First-principles data

* CuZn4PS3 [P3m1]: r2SCAN (remark: or more) hole mass in the heaviest direction 50 mₑ
* lithium arsenide (Li$_{3}$As) [P6$_{3}$/mmc]: r2SCAN hole mass in the heaviest direction 2.15 mₑ, holes' distance to the next band at their edge 0.00 eV, electrons' least distance to the next band, among the states near their edge 3.97 eV, holes' least distance to the next band, among the states near their edge 0.00 eV, distance from the electrons' edge to the other spin's 0.00 eV, distance from the holes' edge to the other spin's 0.00 eV
* barium hydride iodide (BaHI) [P4/nmm]: r2SCAN+rVV10 hole mass in the heaviest direction 1.07 mₑ, holes' distance to the next band at their edge 1.07 eV, electrons' least distance to the next band, among the states near their edge 1.11 eV, holes' least distance to the next band, among the states near their edge 0.93 eV, mean mass of the heavier carrier 0.81 mₑ, ratio of the heavier carrier's mean mass to the lighter one's 1.69
* PbInIBr$_{2}$ [P$\bar{1}$]: r2SCAN hole mass in the heaviest direction 1.41 mₑ, density-of-states mass of the holes 1.34 mₑ, holes' distance to the next band at their edge 0.46 eV, holes' least distance to the next band, among the states near their edge 0.22 eV, ratio of the heavier carrier's mean mass to the lighter one's 1.01, mean mass of the heavier carrier 0.87 mₑ